We ran r²SCAN+U shifted to the HSE06 gap on CsNiAsO4 (R-3) and found that its absorption threshold for vertical transitions at α = 1 μm⁻¹ is 5.31 eV, its calculated onset energy in excess of the band gap E$_{g}$ is 0.54 eV, its absorption threshold for vertical transitions at α = 10 μm⁻¹ is 5.54 eV, its α at 589 nm (direct transitions only) is 0.00 per μm and its limiting efficiency of a 0.5-micrometre-thick solar cell based on the direct absorption spectrum is 0.0 %.
When Rb$_{2}$LaAcSe$_{4}$ (rubidium lanthanum actinium selenide) (#10) is calculated with r²SCAN+rVV10 shifted to the HSE06 gap, the absorption threshold for vertical transitions at α = 1 μm⁻¹ is 3.35 eV, the calculated onset energy in excess of the band gap E$_{g}$ is 0.24 eV, the absorption threshold for vertical transitions at α = 10 μm⁻¹ is 3.51 eV, the α at 589 nm (direct transitions only) is 0.00 per μm and the limiting efficiency of a 0.5-micrometre-thick solar cell based on the direct absorption spectrum is 1.9 %.
We ran r²SCAN+U shifted to the HSE06 gap on MnNa$_{2}$GeO$_{4}$ (#7) and found that its absorption threshold for vertical transitions at α = 1 μm⁻¹ is 3.48 eV, its calculated onset energy in excess of the band gap E$_{g}$ is 0.11 eV, its absorption threshold for vertical transitions at α = 10 μm⁻¹ is 5.83 eV, its α at 589 nm (direct transitions only) is 0.00 per μm and its limiting efficiency of a 0.5-micrometre-thick solar cell based on the direct absorption spectrum is 1.3 %.
We ran r²SCAN+rVV10 shifted to the HSE06 gap on C$_{12}$H$_{11}$ClN$_{2}$O$_{8}$ (#15) and found that its absorption threshold for vertical transitions at α = 1 μm⁻¹ is 4.81 eV, its calculated onset energy in excess of the band gap E$_{g}$ is 0.08 eV, its absorption threshold for vertical transitions at α = 10 μm⁻¹ is 5.49 eV, its α at 589 nm (direct transitions only) is 0.00 per μm and its limiting efficiency of a 0.5-micrometre-thick solar cell based on the direct absorption spectrum is 0.0 %.
When RbTlBeF$_{4}$ (rubidium thallium beryllium fluoride) (#11) is calculated with r²SCAN shifted to the HSE06 gap, the absorption threshold for vertical transitions at α = 1 μm⁻¹ is 6.17 eV, the calculated onset energy in excess of the band gap E$_{g}$ is 0.07 eV, the absorption threshold for vertical transitions at α = 10 μm⁻¹ is 6.27 eV, the α at 589 nm (direct transitions only) is 0.00 per μm and the limiting efficiency of a 0.5-micrometre-thick solar cell based on the direct absorption spectrum is 0.0 %.
We ran r²SCAN+rVV10 shifted to the HSE06 gap on ordered Cs$_{0.5}$Rb$_{0.5}$GaCl$_{4}$ (#148) and found that its absorption threshold for vertical transitions at α = 1 μm⁻¹ is 6.28 eV, its calculated onset energy in excess of the band gap E$_{g}$ is 0.06 eV, its absorption threshold for vertical transitions at α = 10 μm⁻¹ is 6.67 eV, its α at 589 nm (direct transitions only) is 0.00 per μm and its limiting efficiency of a 0.5-micrometre-thick solar cell based on the direct absorption spectrum is 0.0 %.
We ran r²SCAN shifted to the HSE06 gap on Cu$_{3}$P$_{2}$O$_{8}$ (#14) and found that its absorption threshold for vertical transitions at α = 1 μm⁻¹ is 3.77 eV, its calculated onset energy in excess of the band gap E$_{g}$ is 0.18 eV, its absorption threshold for vertical transitions at α = 10 μm⁻¹ is 4.02 eV, its α at 589 nm (direct transitions only) is 0.00 per μm and its limiting efficiency of a 0.5-micrometre-thick solar cell based on the direct absorption spectrum is 0.4 %.
We ran r²SCAN+rVV10 shifted to the HSE06 gap on CrRbP$_{2}$Se$_{2}$S$_{5}$ (#5) and found that its absorption threshold for vertical transitions at α = 1 μm⁻¹ is 2.84 eV, its calculated onset energy in excess of the band gap E$_{g}$ is 0.06 eV, its absorption threshold for vertical transitions at α = 10 μm⁻¹ is 3.27 eV, its α at 589 nm (direct transitions only) is 0.00 per μm and its limiting efficiency of a 0.5-micrometre-thick solar cell based on the direct absorption spectrum is 6.4 %.
When AlWReO8 (P3m1) is calculated with r²SCAN+rVV10 shifted to the HSE06 gap, the absorption threshold for vertical transitions at α = 1 μm⁻¹ is 4.62 eV, the calculated onset energy in excess of the band gap E$_{g}$ is 0.06 eV, the absorption threshold for vertical transitions at α = 10 μm⁻¹ is 5.01 eV, the α at 589 nm (direct transitions only) is 0.00 per μm and the limiting efficiency of a 0.5-micrometre-thick solar cell based on the direct absorption spectrum is 0.0 %.
When KTlCaCl$_{4}$ (potassium thallium calcium chloride) (#107) is calculated with r²SCAN shifted to the HSE06 gap + spin-orbit coupling, the absorption threshold for vertical transitions at α = 1 μm⁻¹ is 5.01 eV, the calculated onset energy in excess of the band gap E$_{g}$ is 0.01 eV, the absorption threshold for vertical transitions at α = 10 μm⁻¹ is 5.11 eV, the α at 589 nm (direct transitions only) is 0.00 per μm and the limiting efficiency of a 0.5-micrometre-thick solar cell based on the direct absorption spectrum is 0.0 %.
When C8H2Ni2O6 (R3m) is calculated with r²SCAN+rVV10 shifted to the HSE06 gap, the absorption threshold for vertical transitions at α = 1 μm⁻¹ is 3.80 eV, the calculated onset energy in excess of the band gap E$_{g}$ is 0.00 eV, the absorption threshold for vertical transitions at α = 10 μm⁻¹ is 4.69 eV, the α at 589 nm (direct transitions only) is 0.00 per μm and the limiting efficiency of a 0.5-micrometre-thick solar cell based on the direct absorption spectrum is 0.2 %.
We ran r²SCAN+U shifted to the HSE06 gap on CrLiSi$_{2}$O$_{6}$ pyroxene (#14) and found that its absorption threshold for vertical transitions at α = 1 μm⁻¹ is 5.39 eV, its calculated onset energy in excess of the band gap E$_{g}$ is 0.08 eV, its absorption threshold for vertical transitions at α = 10 μm⁻¹ is 6.45 eV, its α at 589 nm (direct transitions only) is 0.00 per μm and its limiting efficiency of a 0.5-micrometre-thick solar cell based on the direct absorption spectrum is 0.0 %.
When SrLiPO$_{4}$ (#169) is calculated with r²SCAN shifted to the HSE06 gap, the absorption threshold for vertical transitions at α = 1 μm⁻¹ is 7.94 eV, the calculated onset energy in excess of the band gap E$_{g}$ is 0.88 eV, the absorption threshold for vertical transitions at α = 10 μm⁻¹ is 8.56 eV, the α at 589 nm (direct transitions only) is 0.00 per μm and the limiting efficiency of a 0.5-micrometre-thick solar cell based on the direct absorption spectrum is 0.0 %.
When Ni(CH$_{3}$O$_{2}$N$_{2}$)$_{2}$·2H$_{2}$O (#15) is calculated with r²SCAN+U+rVV10 shifted to the HSE06 gap, the absorption threshold for vertical transitions at α = 1 μm⁻¹ is 5.90 eV, the calculated onset energy in excess of the band gap E$_{g}$ is 0.06 eV, the absorption threshold for vertical transitions at α = 10 μm⁻¹ is 7.19 eV, the α at 589 nm (direct transitions only) is 0.00 per μm and the limiting efficiency of a 0.5-micrometre-thick solar cell based on the direct absorption spectrum is 0.0 %.
We ran r²SCAN+U shifted to the HSE06 gap on PrUO4 (R-3m) (remark: 4f levels left out) and found that its absorption threshold for vertical transitions at α = 1 μm⁻¹ is 3.01 eV, its calculated onset energy in excess of the band gap E$_{g}$ is 0.21 eV, its absorption threshold for vertical transitions at α = 10 μm⁻¹ is 4.67 eV, its α at 589 nm (direct transitions only) is 0.00 per μm and its limiting efficiency of a 0.5-micrometre-thick solar cell based on the direct absorption spectrum is 3.8 %.
We ran r²SCAN+rVV10 shifted to the HSE06 gap on K2Na3InCl6 (C2/m) and found that its absorption threshold for vertical transitions at α = 1 μm⁻¹ is 4.01 eV, its calculated onset energy in excess of the band gap E$_{g}$ is 0.24 eV, its absorption threshold for vertical transitions at α = 10 μm⁻¹ is 4.23 eV, its α at 589 nm (direct transitions only) is 0.00 per μm and its limiting efficiency of a 0.5-micrometre-thick solar cell based on the direct absorption spectrum is 0.0 %.